At the r²SCAN level, TbOCl (terbium oxychloride) (space group P4/nmm) shows a shear modulus μ of 40.8 GPa, an E of 106 GPa, a lateral contraction ratio ν of 0.29, a crystal density of 6.86 g/cm^3, a hydrostatic bulk modulus of 79.8 GPa and an elastic anisotropy (universal index) of 1.2. At the MVS level, MgHg2PbS4 (space group I-4) shows a direction-averaged hole mass mh (harmonic mean) of 1.292 m_0. According to r²SCAN, Mn8Hf3Sc (space group Cm) has a bulk resistivity times mean free path along the axis where the product is largest of 31.7 ×10⁻¹⁶ Ω m² and a transport spin polarization Pt of 29 %. According to N12-SX, PtTiSr2O6 (space group I4/m) has a theoretical bandgap energy of 2.72 eV. According to r²SCAN, super-Cmcm indium antimonide has a room-temperature resistivity of 28.0 μΩ·cm. According to r²SCAN shifted to the HSE06 gap with spin–orbit coupling, IrLiNa2H6 (space group P-3m1) has an ordinary index no at 589 nm (E ⊥ c) of 1.78 and an index of refraction for c-polarized light (589 nm) of 1.82. At the HSE level, K2SnI6 (space group Fm-3m) shows a theoretical bandgap energy of 0.77 eV. According to r²SCAN+rVV10, massicot (lead(II) oxide) has a ΔEf of -1.27 eV/atom. Experimentally, it has a formation enthalpy of -217.3 kJ/mol (massicot, 298 K). At the r²SCAN+rVV10 level, CrBi2Na3Se6 (space group C2/m) shows a NN Cr–Se separation of 2.61 Å, a NN Bi–Se separation of 2.91 Å and a NN Na–Se separation of 2.91 Å. According to r²SCAN+rVV10 with HSE06 band edges, MgWO4(110) [P2/c] on top of Gd2Ti2O7(110) [Fd-3m] (remark: 4f levels left out) has a valence band offset Ev(film) − Ev(substrate) of -0.22 eV and a conduction band offset Ec(film) − Ec(substrate) of 0.10 eV. At the r²SCAN with HSE06 band edges level, a vacant bismuth site in Bi10O24Se3 (space group C2) (site 4c at 0.24 0.5 0.82) shows a (3-/1+) defect level above the top of the valence band of 1.59 eV and a (3-/1+) defect level below the bottom of the conduction band of 2.32 eV. According to r²SCAN, TiMo2C2 (space group R-3m) has a theoretical bandgap energy of 0.00 eV. According to HSE, MnCoNiF6 (space group P4_2nm) has a maximum absolute local magnetic moment on Mn (atomic-sphere integration) of 4.25 Bohr magnetons, a maximum absolute local magnetic moment on Co (atomic-sphere integration) of 2.65 Bohr magnetons and a maximum absolute local magnetic moment on Ni (atomic-sphere integration) of 1.76 Bohr magnetons. According to r²SCAN+rVV10, CsCaBiCl6 (space group P312) has a ΔEf of -2.02 eV/atom. According to TM, NbS2 (niobium disulfide) (space group P-6m2) (at 1 GPa) has a density of states within about 0.2 eV of the Fermi energy of 0.887 states/eV per atom and a mean Fermi speed of 2.375 10⁵ m/s. According to r²SCAN, TiCrRuAl (space group F-43m) has a Curie point temperature of 745 K, a mean-field ordering temperature of 967 K, a paramagnetic Curie temperature θp of 967 K, an energy width of the spin-wave spectrum of 280 meV, a Dsw of 485 meV Å² and an exchange constant A of 10 pJ/m. According to r²SCAN, layered perovskite TiLaNaO4 has an average volume per atom of 13.3 Å^3/atom. At the r²SCAN with HSE06 band edges level, an interstitial chromium atom in sinoite (disilicon dinitride oxide) shows a (3-/2-) defect level above the top of the valence band of 6.09 eV and a (3-/2-) defect level below the bottom of the conduction band of 0.51 eV. According to r²SCAN+rVV10 with HSE06 band edges, sulfur-site fluorine in SnAu2BaS4 (space group C222_1) (site 8c at 0.22 0.32 0.01, in the growth that favours it most) (remark: further charges may be stable) has an energy of formation for net charge +1 with the electron chemical potential at the VBM of 1.93 eV, an energy of formation for net charge 0 with the electron chemical potential at the VBM of 2.52 eV and an energy of formation for net charge -1 with the electron chemical potential at the VBM of 2.97 eV. At the GGA-PBEsol level, PtSr2Ge (space group R3m) shows an average volume per atom of 32.9 Å^3/atom. According to r²SCAN+rVV10 shifted to the HSE06 gap, InS (space group Immm) has a refractive index n (λ → ∞) of 2.66, an electronic contribution to the dielectric constant of 7.07, an index of refraction at 589 nm of 2.95, a birefringence in the long-wavelength limit of 0.275, a double refraction for 589 nm light of 0.548 and a direct optical absorption onset E_onset at 1 μm⁻¹ of 2.35 eV. At the r²SCAN level, Pb2TlCs2F7 (space group C2/m) shows a principal EFG component Vzz at the Cs site of -7.75 ×10²¹ V/m², an EFG asymmetry parameter η at the Cs site of 0.82, an absolute value of the nuclear quadrupole coupling constant of cesium of 0.643 MHz, a highest Cs NQR frequency of 0.128 MHz, a principal EFG component Vzz at the Tl site of -10.5 ×10²¹ V/m² and an EFG asymmetry parameter η at the Tl site of 0.45. At the r²SCAN with spin–orbit coupling level, electrons in Bi2TeSe2 (space group R3m) (remark: The undoped crystal's own electrons and holes change the coefficient by 10 μV/K or more up to 10¹⁸ per cm³ at 300 K, up to 10¹⁹ at 600 K and up to 10²⁰ at 900 K, and the second set's often at heavier doping and lower temperature too. Those values hang on the gap, and on giving electrons and holes the same relaxation time. r2SCAN usually makes a gap too narrow. HSE06 gives these bands a gap of 0.05 eV) shows a Seebeck coefficient (1e+19 cm⁻³ doping, 900 K) of -49 uV/K and a Seebeck coefficient (1e+20 cm⁻³ doping, 900 K) of -123 uV/K. According to r²SCAN with spin–orbit coupling, Cs2SrPbF6 (space group Fm-3m) has a r2SCAN-calculated gap including spin-orbit effects of 4.80 eV. According to DD-r²SCANH with spin-orbit coupling, Be2Ge2AsP3 (space group C2) has an excess of the smallest direct bandgap over the fundamental bandgap at the DD-r2SCANH level of 0.40 eV. At the r²SCAN+rVV10 level, CaSnO3(0001) [R-3] deposited on LaOF(001) [P4/nmm], coincidence cell 2 shows an interfacial work of separation of 0.735 J/m2, a shortest interfacial contact distance of 2.19 Å and an interfacial dipole of -2.51 eV. At the r²SCAN level, Cu2Ir2La3Ge4 (space group Immm) shows a mean Bader basin volume V_Bader of La of 21.9 Å^3, a mean Bader basin volume V_Bader of Ir of 20.6 Å^3, a mean Bader basin volume V_Bader of Cu of 18.3 Å^3 and a mean Bader basin volume V_Bader of Ge of 19.9 Å^3. At the r²SCAN level, IrZn3 (space group Pmmn) shows an imaginary part of the interband dielectric function at 3 eV of 12 and an imaginary part of the interband dielectric function at 5 eV of 9.1. At the r²SCAN with HSE06 band edges level, Si on As's site in BaZn2(AsO4)2 (space group P21/c) (site 4e at 0.06 0.09 0.74) (remark: further charges may be stable) shows a (1-/0) defect level above the top of the valence band of 2.08 eV and a (1-/0) defect level below the bottom of the conduction band of 3.12 eV. According to r²SCAN, ZnSO4 (zinc sulfate) (space group Cmcm) (remark: without LO-TO splitting) has a highest Γ-point phonon frequency of 1233 cm^-1. According to r²SCAN with HSE06 band edges, an indium-on-silver antisite in In5AgS8 (space group F-43m) (remark: further charges may be stable; Its formation energy is below zero at every Fermi level, so either the crystal takes up this defect in bulk, or a competing phase that would limit it isn't listed) has a (1+/2+) defect level above the top of the valence band of 0.90 eV, a (1+/2+) defect level below the bottom of the conduction band of 0.05 eV, a (0/1+) defect level above the top of the valence band of 0.94 eV and a (0/1+) defect level below the bottom of the conduction band of 0.01 eV. According to r²SCAN, Y5B (space group P2/c) (remark: the magnetic order is undecided) has a largest site-resolved magnetic moment of 0.36 Bohr magnetons, a volume magnetization μ0M of 0.00 T, a magnitude of the spin polarization at the Fermi level of 0.00 % and a ferromagnetic stabilization energy relative to the lowest competing magnetic order of -6 meV per magnetic atom.